First-principles data

hexagonal Zr5Si3Sb [P6_3/mcm, hexagonal] was studied in r2SCAN meta-GGA, where its absorption of a small sphere in water (400 to 700 nm) equals 13 μm²/μm³ and its absorption of a small sphere in water (700 to 1350 nm) equals 4.5 μm²/μm³.
Within r2SCAN meta-GGA, cubic FeCuAl2 intermetallic [Fm-3m, cubic] is found to have an absorption of a small sphere in water (400 to 700 nm) of 16 μm²/μm³ and an absorption of a small sphere in water (700 to 1350 nm) of 4.9 μm²/μm³.
orthorhombic Cr2MnCo intermetallic [Pmmm, orthorhombic] was studied in r2SCAN meta-GGA, where its absorption of a small sphere in water (400 to 700 nm) equals 8.1 μm²/μm³ and its absorption of a small sphere in water (700 to 1350 nm) equals 3.7 μm²/μm³.
monoclinic Pt5Ag6 intermetallic [C2/m, monoclinic] was studied in r2SCAN meta-GGA, where its absorption of a small sphere in water (400 to 700 nm) equals 18 μm²/μm³ and its absorption of a small sphere in water (700 to 1350 nm) equals 4.5 μm²/μm³.
Within r2SCAN meta-GGA, Rh2AuSn2 [P4/mbm] is found to have an absorption of a small sphere in water (400 to 700 nm) of 13 μm²/μm³ and an absorption of a small sphere in water (700 to 1350 nm) of 7.6 μm²/μm³.
ZrCoSn [P-62m] was studied in r2SCAN meta-GGA, where its absorption of a small sphere in water (400 to 700 nm) equals 10 μm²/μm³ and its absorption of a small sphere in water (700 to 1350 nm) equals 2.8 μm²/μm³.
Within r2SCAN meta-GGA, tetragonal ruthenium zinc silicide Ru2ZnSi2 [P4/mbm, tetragonal] is found to have an absorption of a small sphere in water (400 to 700 nm) of 14 μm²/μm³ and an absorption of a small sphere in water (700 to 1350 nm) of 8.3 μm²/μm³.
tetragonal tantalum palladium antimonide TaPd9Sb2 [P4/mmm, tetragonal] was studied in r2SCAN meta-GGA, where its absorption of a small sphere in water (400 to 700 nm) equals 13 μm²/μm³ and its absorption of a small sphere in water (700 to 1350 nm) equals 3.8 μm²/μm³.
Within r2SCAN meta-GGA, cubic RhPdZn2 intermetallic [Fm-3m, cubic] is found to have an absorption of a small sphere in water (400 to 700 nm) of 18 μm²/μm³ and an absorption of a small sphere in water (700 to 1350 nm) of 6.6 μm²/μm³.
orthorhombic zirconium niobium silicide ZrNbSi2 [Pmc2_1, orthorhombic] was studied in r2SCAN meta-GGA, where its absorption of a small sphere in water (400 to 700 nm) equals 14 μm²/μm³ and its absorption of a small sphere in water (700 to 1350 nm) equals 5.3 μm²/μm³.
Within r2SCAN meta-GGA, CaAg2Sn2 [C2/m] is found to have an absorption of a small sphere in water (400 to 700 nm) of 16 μm²/μm³ and an absorption of a small sphere in water (700 to 1350 nm) of 11 μm²/μm³.
Within r2SCAN meta-GGA, Ca5In3 [P-62m] is found to have an absorption of a small sphere in water (400 to 700 nm) of 30 μm²/μm³ and an absorption of a small sphere in water (700 to 1350 nm) of 5.8 μm²/μm³.